Sr3ThSe7 (Imm2) by perturbation theory (r²SCAN) -> AMSET input high-frequency relative permittivity 6.1
Bi4CuRh4SnIr3Te3Se8 (R3), temperature: 600, bands: hse06, carriers: electrons, doping: 19 by perturbation theory (r²SCAN) -> AMSET input high-frequency relative permittivity 25.6
PdSeS (Pca21), temperature: 900, bands: hse06, carriers: electrons, doping: 19 by perturbation theory (r²SCAN) -> AMSET input high-frequency relative permittivity 13.7
ordered AuIn0.5Ga0.5Te2 (I222), temperature: 600, bands: hse06, carriers: holes, doping: 19 by perturbation theory (r²SCAN) -> AMSET input high-frequency relative permittivity 8.9
AgCuSiTe3 (Cc), temperature: 600, bands: hse06, carriers: electrons, doping: 19 by perturbation theory (r²SCAN) -> AMSET input high-frequency relative permittivity 11.5